{"compound": "GaCsCl₄", "space_group": "I4₁/a", "method": "r2SCAN+rVV10", "magnetic moment per formula unit [μB]": 0.00}
{"compound": "Pd₂NbYSe₅", "space_group": "C2", "method": "r2SCAN+rVV10", "net moment [μB per formula unit]": 0.00}
{"compound": "CuCo₃Pd₄O₈", "space_group": "R3̄m", "method": "hybrid DFT (HSE06)", "remark": "another spin order may be lower", "net moment per formula unit [μB]": 2.06}
{"compound": "Cu₂GeS₃", "space_group": "C222₁", "method": "hybrid DFT (HSE06)", "magnetic moment [μB/formula unit]": 0.00}
{"compound": "VCrMnSe₄", "space_group": "Cm", "method": "DFT (r2SCAN)", "magnetic moment [μB per formula unit]": 10.00}
{"compound": "Cu₂Ba₃LiP₃", "space_group": "P6̄2m", "method": "r2SCAN+rVV10", "magnetic moment per formula unit [μB]": 0.00}
{"compound": "PbAuPr", "space_group": "P6₃mc", "method": "LDA (VWN)", "remark": "another spin order may be lower", "total spin moment per formula unit [μB]": 2.13}
{"compound": "Tl₂CO₃", "space_group": "R32", "method": "DFT (r2SCAN)", "total spin moment [μB/formula unit]": 0.00}
{"compound": "LiYMn3O8", "space_group": "P3m1", "method": "PBE+U", "remark": "another spin order may be lower", "net magnetic moment per formula unit [μB]": 9.00}
{"compound": "VIn₂NaF₆", "space_group": "R3̄m", "method": "r2SCAN+U", "total spin moment [μB per formula unit]": 2.0}
{"compound": "NbCrBa₂O₆", "space_group": "Fm3̄m", "method": "DFT (r2SCAN)", "remark": "not the ground state", "magnetic moment per formula unit [μB]": 3.0}
{"compound": "Fe₃B", "space_group": "I4̄2m", "method": "SOGGA", "total magnetic moment [μB/formula unit]": 5.30}